## In3SeF7 (P3m1, no. 156), two-dimensional crystal, N = 2 layers
r2SCAN+D3(BJ) results
remark: doubtful
valence band maximum below the vacuum level: 7.60 eV

## VOF(001) surface (P41212, no. 92), slab thickness = 9.1 Å
DFT-r2SCAN results
valence band maximum below the vacuum level: 3.93 eV

## Na3CoO2(100) surface (P42/mnm, no. 136), slab thickness = 9.3 Å
HISS results
valence band maximum below the vacuum level: 3.76 eV

## ordered NaBr0.5I0.5, two-dimensional crystal, cell parameters taken from Ag2BrI
PBEsol+D3(BJ)+U results
remark: doubtful
valence band maximum below the vacuum level: 5.93 eV